| formula | symmetry | theory | result |
|---|---|---|---|
| Cu2HgGeTe3S | Cm | r²SCAN+rVV10 | volume of the unit cell 413.6 Å³; number of formula units Z 2 |
| Zn2PCl | P-4m2 | PBE | unit cell volume (Z = 1) 103.2 Å³; volume per atom 25.80 Å³ |